DFT results

tetragonal AuPt$_{3}$Ca$_{4}$ (001) (P4/mmm, #123), a half layer of PtAu termination above 2 Ca by r²SCAN → surface relaxation Δz of the outer Pt atoms (relative to the slab center, outward positive) -0.39 Å, surface relaxation Δz of the outer Au atoms (relative to the slab center, outward positive) -0.09 Å
monoclinic AgCuSc$_{2}$O$_{4}$ (C2/m, #12), at 4.5 GPa by GGA-PBEsol (remark: doubtful) → CBM effective mass 0.67 mₑ
amorphous Se$_{36}$Si$_{35}$Ge$_{29}$ by r²SCAN with HSE06's shift (remark: a learned potential made the glass) → refractive index at a wavelength of 1550 nm 3.274
rhombohedral La$_{8}$As$_{3}$Te$_{4}$Se (R$\bar{3}$m, #166) by r²SCAN+rVV10 → atomic volume 31.4 Å3/atom
full-Heusler AlFe$_{2}$Ta (Fm$\bar{3}$m, #225) by LDA → atomic volume 12.2 Å3/atom
cubic TcPuBa$_{2}$O$_{6}$ (Fm$\bar{3}$m, #225) by r²SCAN+U → E_above_hull 5 meV/atom, crystal density 7.86 g/cm^3
hexagonal Nb$_{6}$AsSeS$_{6}$ (P$\bar{6}$, #174) by r²SCAN → shear modulus 51 GPa, tensile modulus 128 GPa
monoclinic SnLi$_{2}$Se$_{3}$ (Cc, #9) by r²SCANh → calculated direct band gap 2.26 eV, calculated electronic band gap E$_{g}$ with SOC included 2.19 eV, crystal density 3.99 g/cm^3, signed distance to the hull of all other phases (positive above) -20 meV/atom [expt.: SnLi2Se3 (monoclinic): density = 4.078 g/cm³ (single crystal, calculated from X-ray cell)]
Li2SnGeSe4 (Cm) by r²SCAN+rVV10 → Ge–Se nearest-neighbor distance 2.35 Å, Li–Se nearest-neighbor distance 2.56 Å, Sn–Se nearest-neighbor distance 2.79 Å
rhombohedral Zr$_{3}$HfS$_{8}$ (R$\bar{3}$m, #166) by r²SCAN with spin–orbit coupling (remark: The undoped crystal's own electrons and holes change the coefficient by 10 μV/K or more up to 10¹⁸ per cm³ at 900 K, and the second set's often at heavier doping and lower temperature too. Those values hang on the gap, and on giving electrons and holes the same relaxation time. r2SCAN usually makes a gap too narrow. HSE06 gives these bands a gap of 1.60 eV) → σ$_{aa}$/τ at zero doping and T = 600 K 0.00024 ×10¹⁸ per Ω m s, σ$_{aa}$/τ at zero doping and T = 900 K 0.017 ×10¹⁸ per Ω m s, σ$_{c}$/τ (undoped, 600 K) 0.00029 ×10¹⁸ per Ω m s, σ$_{c}$/τ (undoped, 900 K) 0.018 ×10¹⁸ per Ω m s
HfO2 (Pca21) by r²SCAN → constant-volume temperature coefficient of the bandgap at 300 K -0.71 meV/K, fixed-lattice el-ph contribution to ΔE$_{g}$(ZPR) -511 meV, electron-phonon renormalization of the band gap at 300 K (fixed lattice) -624 meV
monoclinic C$_{6}$H$_{4}$N$_{10}$S$_{2}$Zn (C2/c, #15), electron transport by r²SCAN with spin–orbit coupling (remark: The undoped crystal's own electrons and holes change the coefficient by 10 μV/K or more up to 10¹⁸ per cm³ at 900 K, and the second set's often at heavier doping and lower temperature too. Those values hang on the gap, and on giving electrons and holes the same relaxation time. r2SCAN usually makes a gap too narrow. HSE06 gives these bands a gap of 2.39 eV) → Seebeck coefficient S at T = 900 K and doping concentration 1e+18 cm⁻³ -712 μV K⁻¹, Seebeck coefficient S at T = 900 K and doping concentration 1e+19 cm⁻³ -528 μV K⁻¹, Seebeck coefficient S at T = 900 K and doping concentration 1e+20 cm⁻³ -329 μV K⁻¹, Seebeck coefficient S at T = 900 K and doping concentration 1e+21 cm⁻³ -125 μV K⁻¹
Y3Zn2Si (P4/mmm) by r²SCAN+SOC → density of states N(E) averaged over approximately E$_{F}$ ± 0.2 eV 0.545 states/eV per atom
orthorhombic BeTi$_{3}$Ge$_{4}$Sb$_{2}$ (010) (Cmcm, #63) by r²SCAN → E$_{vac}$ − E$_{F}$ 5.32 eV
monoclinic Mn$_{3}$P$_{4}$ (C2/m, #12) by r²SCAN → shear modulus 93.6 GPa, tensile modulus 210 GPa, transverse contraction ratio 0.12, crystal density 5.03 g/cm^3, bulk modulus 88.5 GPa, universal anisotropy factor A$_{U}$ 0.82
tetragonal Al$_{5}$Ni$_{3}$PtCo (I4/mmm, #139) by OFR2 (remark: doubtful: it includes the strain energy of another functional's geometry) → enthalpy of formation -0.69 eV/atom